Calculated properties

Formula  Symmetry  Method  Result
Mn$_2$Rb$_3$F$_9$  C2, No. 5  r2SCAN+U+rVV10  unit cell volume 420.8 Å³; number of formula units Z 2
CsKLi2S2  P4mm  MACE-MPA-0 (machine-learned potential)  unit cell volume 147.5 Å³; number of formula units Z 1
CoTa$_2$Ti$_2$  I4/mmm, No. 139  r2SCAN  unit cell volume 159.8 Å³; number of formula units Z 2
CaNbV2N5  Cmcm  r2SCAN  unit cell volume 381.6 Å³; number of formula units Z 4
SnAl$_3$In$_4$Zn$_2$MgSbN$_{12}$  P1, No. 1  r2SCAN  unit cell volume 316.1 Å³; number of atoms in the cell 24; volume per atom 13.17 Å³
Rh$_3$W  P6$_3$/mmc, No. 194  r2SCAN  unit cell volume 112.3 Å³; number of atoms in the cell 8
Rb2KZrOF5  I4mm  AM05  unit cell volume 393.6 Å³; number of atoms in the cell 20; volume per atom 19.68 Å³
Sr2HfPbO6  C2/m  optB88-vdW  unit cell volume (Z = 2) 293.3 Å³; volume per atom 14.67 Å³
SnTiCa$_2$O$_6$  P4/mmm, No. 123  rigid-ion Morse (force field)  unit cell volume (Z = 1) 121.9 Å³; volume per atom 12.19 Å³
Lu$_5$Si$_3$  P6$_3$/mcm, No. 193  revPBE  unit cell volume (Z = 2) 366.7 Å³; volume per atom 22.92 Å³
InV$_2$C  P6$_3$/mmc, No. 194  PW91  unit cell volume 107.9 Å³; number of formula units Z 2
Al$_2$ScBN$_4$  R3m, No. 160  PBEsol  unit cell volume (hexagonal axes, 24 atoms) 245.4 Å³
Ga$_2$Te$_3$  P4$_2$/mnm, No. 136  r2SCAN+rVV10  unit cell volume (20 atoms) 655.6 Å³
Ga$_2$Ni$_2$MgLa  C2/m, No. 12  r2SCAN  unit cell volume 216.2 Å³; number of atoms in the cell 12; volume per atom 18.02 Å³
NiIrGeSi  Pm, No. 6  PBEsol  unit cell volume 110.9 Å³; number of formula units Z 2
Sr2O(SO4)  C2/m  r2SCAN0  unit cell volume 488.0 Å³; number of formula units Z 4